Computed values

We ran DFT (r2SCAN) on Ti₄Pd₃Pt (space group Fmm2) and found that its mean bond length at the Pd site for 12-fold coordination is 2.796 Å.